Calculated properties

When LuNiIrB (lutetium nickel iridium boride) in P3₂12 is calculated with r²SCAN, the volume of the unit cell (Z = 3) is 167.8 Å³.